DFT results

Cd$_6$ZnS$_2$Se$_5$ [R3m] | PET-OMAD-S (machine-learned potential) | bulk modulus 54 GPa
KSr$_5$Ni$_8$Zn$_4$Ge$_7$As$_5$ [P4mm] | r²SCAN | bulk modulus 52 GPa
Rb$_3$Hg$_2$Cl$_2$F$_5$ [I4/mmm] | r²SCAN | bulk modulus 31 GPa
RbYSe4 [P4/nbm] | r2SCAN+rVV10 | bulk modulus 40 GPa
Mg$_6$CuGa$_2$ [P$\bar{6}$2m] | r²SCAN | bulk modulus 54 GPa
W2Mo3 [I4/mmm] | r²SCAN | bulk modulus 292 GPa
CsBe$_4$(BO$_3$)$_3$ [Pnma] | r²SCAN | bulk modulus 83 GPa
SrGeN$_2$ [P2$_1$/c] | r²SCAN | bulk modulus 99 GPa
BaBiAsO$_6$ [P312] | SevenNet-0 (machine-learned potential) | bulk modulus 78 GPa
CaLaZn$_2$ [Fm$\bar{3}$m] | r²SCAN | bulk modulus 45 GPa
Tb$_7$CoI$_{12}$ [R$\bar{3}$] | r2SCAN+rVV10 | bulk modulus 22 GPa
SrScSn [P4/nmm] | PBEsol | bulk modulus 41 GPa